Simulation summary

InCdSbTe (space group R3m) was studied in G0W0 from r2SCAN, where its calculated excess of the least direct gap over the band gap by G0W0, before the exciton equals 0.00 eV.
orthorhombic SiAs2 was studied in G0W0 from r2SCAN, where its calculated excess of the least direct gap over the band gap by G0W0, before the exciton equals 0.12 eV.
Within G0W0 from r2SCAN, Al3Ca3N5 (space group P-1) is found to have a calculated excess of the least direct gap over the band gap by G0W0, before the exciton of 0.12 eV.